Calculated properties

a-Al20La20O60, aluminum-site carbon (C_Al) by HSE06 (remark: this method missed its lab check; a learned potential made the glass) => site-to-site standard deviation of the vertical transition level (0 → +1) relative to the valence band maximum 0.25 eV, site-to-site standard deviation of the vertical transition level (-1 → 0) relative to the valence band maximum 0.30 eV
a-O60Sc40, oxygen monovacancy (V_O) by HSE06 (remark: this method missed its lab check; a learned potential made the glass; only 2 of 6 sites gave a value) => site-to-site standard deviation of the vertical transition level (-1 → -2) relative to the valence band maximum 0.03 eV
amorphous ZrO2, interstitial O by HSE06 (remark: this method missed its lab check; a learned potential made the glass) => site-to-site standard deviation of the vertical transition level (+1 → 0) relative to the valence band maximum 0.30 eV, site-to-site standard deviation of the vertical transition level (-1 → -2) relative to the valence band maximum 0.30 eV, site-to-site standard deviation of the vertical transition level (-2 → -1) relative to the valence band maximum 0.13 eV